Computed values

## GeI4KRb (I4mm, no. 107)
r2SCAN+rVV10 results
ΔHf: -1.1 eV per atom

## FeSiU (Pnma, no. 62), spin polarization neglected
r2SCAN results
ΔHf: -0.3 eV per atom

## Al3OsU2 (P63/mmc, no. 194)
r2SCAN results
ΔHf: -0.4 eV per atom

## Ba5Ga2PbZn3 (P-6m2, no. 187)
r2SCAN results
ΔHf: -0.5 eV per atom

## ScZr2Ag (Pmma)
r2SCAN results
ΔHf: -0.1 eV per atom

## AlGa5N3Sb3 (Cm, no. 8)
r2SCAN results
remark: doubtful: it includes the strain energy of another functional's geometry
ΔHf: -0.2 eV per atom

## ScNi3 (R-3m)
r2SCAN results
ΔHf: -0.4 eV per atom

## AlLa (Pm-3m, no. 221)
GAM results
ΔHf: -0.1 eV per atom

## Bi10Te3 (R-3m, no. 166)
HSE06+D3 results
ΔHf: -0.1 eV per atom

## MgFeVMo3O14 (P21)
r2SCAN+U results
ΔHf: -2.1 eV per atom

## AgInSe4Si (I-4, no. 82)
MS1 results
ΔHf: -0.4 eV per atom

## LiNO3 (R-3c, no. 167)
HSEsol results
ΔHf: -1.0 eV per atom
expt.: formation enthalpy -482.2 kJ/mol, or -0.9995 eV/atom (298 K)